Calculated properties

r2SCAN+rVV10 shifted to the HSE06 gap gives C₈H₁₀ClNO₃ [P1̄, No. 2] an optical absorption edge at 1 μm⁻¹ (direct transitions only) of 3.78 eV, a calculated absorption onset relative to the band gap of 0.04 eV, an optical absorption edge at 10 μm⁻¹ (direct transitions only) of 3.79 eV, an absorption coefficient at 589 nm from direct transitions of 0.00 per μm and a theoretical maximum power conversion efficiency of a 0.5 μm thick solar cell from direct absorption of 0.3 %.
r2SCAN+rVV10 predicts that ML InSe on a Ga (010) electrode has a Wad (unrelaxed) of 0.408 J/m2, an interlayer distance of 2.79 angstrom, a contact work function of 4.72 eV and a vacuum level with the sheet relative to that without it of -0.322 eV.
r2SCAN meta-GGA predicts that Rb2Ag2HfO4 [C222] has a mass density of 5.494 g cm⁻³, a mean distance to the closest neighbouring atom of 2.310 angstrom, a cell length a of 5.647 angstrom, a b-axis lattice constant of 11.98 angstrom, a c of 5.621 angstrom and an average O-site bond length (3 nearest neighbors) of 2.231 angstrom.
GFN1-xTB (tight binding) predicts that Pb4CdSe2Te3 [R3m] has a minimum optical phonon frequency ω_min at the Γ point (imaginary modes negative) of 40.30 1/cm.
r2SCAN meta-GGA predicts that GdAsO [Imm2, No. 44] has a first-neighbor distance r(Gd–O) of 2.28 angstrom and an As–As nearest-neighbor distance of 2.56 angstrom.
r2SCAN meta-GGA gives Sr₂CeThN₄ [P2/m, No. 10] an energy separation ΔE to the next valence band of 0.00 eV.
r2SCAN+rVV10 predicts that CsScNpSe₅ [Cmcm, No. 63] has a Js of 0.15 T.
r2SCAN meta-GGA gives Ca2PtSn3 [Fmmm] a ρλ along the worst axis of 32.5 ×10⁻¹⁶ Ω m².
r2SCAN meta-GGA gives ScMg₂Au [Cmcm, No. 63] (remark: metallic, and in good metals electrons carry most of the heat) a K/G of 3.67, a P-wave velocity VP of 4.02 km s⁻¹, a shear-wave speed cs of 1.80 km s⁻¹, a mean sound velocity vm of 2.03 km s⁻¹, a Debye temperature (ΘD) of 219 K and a theoretical minimum κL of 0.56 W m⁻¹ K⁻¹.
PBE0 gives the Si–Si complex (Si_Ge–Si_Ge) in rutile GeO₂ [P4₂/mnm, No. 136] a binding energy Eb for (Si_Ge–Si_Ge)[0] from Si_Ge[0] + Si_Ge[0] (positive means attraction) of -0.03 eV.
r2SCAN+rVV10 gives Ag₅UCl₁₂ [P1̄, No. 2] an Ag 4d PDOS at EF (states/eV/Ag atom) of 0.38, a U 6d PDOS at EF (states/eV/U atom) of 0.004, a U 5f PDOS at EF (states/eV/U atom) of 0.040 and a Cl 3p PDOS at EF (states/eV/Cl atom) of 0.21.
r2SCAN meta-GGA predicts that Al₂Sn₂S₅ [Pna2₁, No. 33] has a mean atomic volume of 24.2 Å³ per atom.